Crystal	Symmetry	Functional	Remark	Result
Li₃Sn₃Ge₂	P6₃/mcm	r2SCAN	-	net moment 0.00 μB/formula unit
La₃O₄	P6₃/mmc	r2SCAN	-	M_tot 0.00 μB per formula unit
CsHg₄As₃	P4/mmm	r2SCAN	-	net moment per formula unit 0.00 μB
KScS₂	P6₃/mmc	r2SCAN+rVV10	-	total spin moment 0.00 μB per formula unit
KMo₆S₆	P-6	r2SCAN+rVV10	-	total spin moment 0.00 μB per formula unit
Ti3AlSi2	Pnma	r2SCAN	-	net magnetic moment 0.00 μB/formula unit
La4Ni3PtO10	P-1	HSEsol	another spin order may be lower	total spin moment per formula unit 4.00 μB
ScMn₆Sn₆	P6/mmm	RPBE	other calculations of this phase find no net moment	total magnetic moment 13.18 μB per formula unit
NdSF	Cmme	B1WC	-	total magnetic moment 0.00 μB per formula unit
VTiTaO6	P42nm	HSE06	other calculations of this phase find no net moment	magnetic moment 2.00 μB per formula unit
CuAlS₂	P-4m2	r2SCAN+rVV10	-	total spin moment per formula unit 0.00 μB
MnGaAl	P4₂/mmc	HSE06	other calculations of this phase find no net moment	net moment per formula unit 3.10 μB
CuV₂(NH₃)₂O₆	P2/c	r2SCAN+U	-	total magnetic moment per formula unit 0.00 μB
Cr₂TaNbC₄	P2/m	LDA	another spin order may be lower	magnetic moment 2.87 μB/formula unit
NaCrS₂	R3m	PBE	-	net magnetic moment 0.00 μB/formula unit
Li8Sr	I4/mmm	r2SCAN	-	total magnetic moment per formula unit 0.00 μB